Computed values

With r²SCAN, we obtain for ScPrSi (space group I4/mmm, tetragonal) a lightness (L*) of 74, an a* value of 2, a CIELAB yellow-blue coordinate b* of 0.00 and a CIELAB chroma of 2.

With r²SCAN, we obtain for Au₃Pt (space group I4/mmm, tetragonal) a lightness (L*) of 81, an a* value of 0.00, a CIELAB yellow-blue coordinate b* of 3 and a CIELAB chroma of 3.

With r²SCAN, we obtain for Ga₄AuPd (space group P4/mmm, tetragonal) a lightness (L*) of 81, an a* value of 10, a CIELAB yellow-blue coordinate b* of -5 and a CIELAB chroma of 11.

With r²SCAN, we obtain for AlRuSi (space group P1̄, triclinic) a lightness (L*) of 73, an a* value of 0.00, a CIELAB yellow-blue coordinate b* of -2 and a CIELAB chroma of 2.

Calculations on AuY₂C (space group P6₃/mmc, hexagonal) with r²SCAN yield a lightness (L*) of 75, an a* value of 0.00, a CIELAB yellow-blue coordinate b* of -9 and a CIELAB chroma of 9.

With r²SCAN, we obtain for PdMgSm (space group P6̄2m, hexagonal) a lightness (L*) of 82, an a* value of -3, a CIELAB yellow-blue coordinate b* of 14 and a CIELAB chroma of 14.

Calculations on Al₂GaMg₈ (space group Immm, orthorhombic) with r²SCAN yield a lightness (L*) of 92, an a* value of -1, a CIELAB yellow-blue coordinate b* of -1 and a CIELAB chroma of 1.

Calculations on Au₂ZrY (space group Amm2, orthorhombic) with r²SCAN yield a lightness (L*) of 78, an a* value of -4, a CIELAB yellow-blue coordinate b* of 9 and a CIELAB chroma of 10.